Simulation summary

C10H22O2 (P2_1/c); r²SCAN+rVV10; m*h,b 6.2 mₑ; mh* (∥ a) 9.3 mₑ; mh* (⊥ ab plane) 13 mₑ
Sr3GeV2O9 (P-3m1); DFT-r2SCAN; calculated electronic band gap 0.00 eV
non-crystalline Se0.76S0.14Ge0.1; r²SCAN+rVV10 (remark: a learned potential made the glass); mean Born effective charge of germanium 2.43 e; mean Born effective charge of sulfur -0.81 e; mean Born effective charge of selenium -0.17 e
Pb3MoO6 (C2/m), -3% biaxial strain in the (001) plane; DFT-HSE06; atomic volume 15.1 A^3/atom
Sc2Fe2C3 (C2/m); DFT-r2SCAN; average Bader volume per Sc atom 10.1 Å³; average Bader volume per Fe atom 11.1 Å³; average Bader volume per C atom 12.7 Å³
ScSb2InO6 (R3); DFT-PBEsol; formation energy from the elements -1.92 eV/atom
ZnAl4As4S (R3m), +2.4% biaxial strain in the (0001) plane; DFT-PBEsol (remark: without LO-TO splitting); maximum zone-center phonon frequency (no LO-TO splitting) 436 cm^-1
Zr2Ru3NiSiGe2 (Pm); LAK; mean density of states in a window of roughly ±0.4 eV centred on EF 0.574 states/eV per atom
Mn2Fe5Pt (P4mm); WC; calculated electronic band gap 0.00 eV
ZnAlAsS (R3m), interstitial hydrogen (H_i), in the growth that favours it most; r²SCAN with HSE06 band edges; defect formation energy E^f for a mid-gap Fermi level 2.17 eV
P42/mnm MgF2(100) on C2/c Lu2SiO5(20-1), fit 2; r²SCAN+rVV10; ideal work of separation (W_sep) 1.11 J/m²; minimum interfacial distance 1.91 Å; interface dipole potential step ΔV 0.722 eV
Ca6Te5 (C2/m); r²SCAN+rVV10; number of electrons outside the atoms per formula unit 0.81
CdZn2Te3 (Cc); r²SCAN+rVV10 and r²SCAN (remark: signs depend on the cell's orientation); piezoelectric tensor component e31 0.00 C/m²; piezoelectric tensor component e32 0.01 C/m²; piezoelectric tensor component e33 0.01 C/m²; piezoelectric tensor component e35 0.00 C/m²
ordered Hg0.4Cd0.4Zn0.2Te (I-4m2), hole transport; HSE06 + spin-orbit coupling; (S²σ/τ)_max at T = 300 K 4.3 ×10¹⁰ W/(m K² s); (S²σ/τ)_max at T = 600 K 11 ×10¹⁰ W/(m K² s); (S²σ/τ)_max at T = 900 K 20 ×10¹⁰ W/(m K² s)
V5TaIr2 (P-4m2); DFT-PBEsol; electron-phonon resistivity at 300 K 27.2 micro-ohm cm
Ba2CaGa2As4 (C2/m); r²SCAN + spin-orbit coupling (remark: The undoped crystal's own electrons and holes change the coefficient by 10 μV/K or more up to 10¹⁸ per cm³ at 300 K, up to 10²⁰ at 600 K and up to 10²⁰ at 900 K, and the second set's often at heavier doping and lower temperature too. Those values, of which some even have their sign reversed, hang on the gap, and on giving electrons and holes the same relaxation time. r2SCAN usually makes a gap too narrow. HSE06 gives these bands a gap of 0.52 eV); intrinsic thermopower at 300 K -186 μV/K; intrinsic thermopower at 600 K -109 μV/K; intrinsic thermopower at 900 K -86 μV/K
GdYO2Te (I4mm); DFT-r2SCAN; Y–O nearest-neighbor distance 2.24 Å; Gd–O nearest-neighbor distance 2.27 Å; Gd–Te nearest-neighbor distance 3.45 Å
ordered K0.25Rb0.75F2 (Immm); PET-MAD-S 1.6 (machine-learned potential); largest normal-mode wavenumber at the simulation cell's Brillouin-zone center 459.9 cm^-1
NaTlAg2Cl6 (R3); DFT-HSE06; calculated minimum vertical gap between the valence and conduction bands 2.06 eV; calculated band gap with SOC 2.04 eV; calculated minimum direct band gap with spin-orbit coupling 2.04 eV
AgScGeO4 (I-4), on the lattice of AgAlGeO4; DFT-r2SCAN; static dielectric constant ε0 7.6
ordered Ge0.75Si0.25O2 (P3_221), oxygen monovacancy (V_O), site 6c at 0.19 0.55 0.92; r²SCAN with HSE06 band edges (remark: further charges may be stable); ZPL energy for hole capture by the -1 charge state 5.42 eV; E_rel (h⁺ capture at q = -1) 1.21 eV; average vibrational quantum for hole capture by a center of charge -1 63 meV; crossing-point barrier for nonradiative multiphonon hole capture by the center in charge state -1 3.68 eV; free-to-bound emission peak (radiative hole capture, initial q = -1) 4.22 eV; 300 K emission peak width (FWHM) for capture of a VBM hole by the -1 charge state 0.71 eV
EuCd2P2 (P-3m1); DFT-r2SCAN; magnetic moment at the Eu site 6.83 Bohr magnetons
CuPt-ordered GaAs0.5P0.5 (R3m), antisite arsenic on the phosphorus sublattice (As_P), in the growth that favours it most; r²SCAN with HSE06 band edges (remark: Its formation energy is below zero at every Fermi level, so either the crystal takes up this defect in bulk, or a competing phase that would limit it isn't listed); defect formation energy of the 0 charge state for EF at the valence band edge -0.17 eV
V3Fe5 (Cmmm); DFT-r2SCAN; vanadium 3d occupation number per atom 3.9; DOS-weighted average of E − EF over occupied V 3d states -2.45 eV; iron 3d occupation number per atom 6.7; DOS-weighted average of E − EF over occupied Fe 3d states -2.90 eV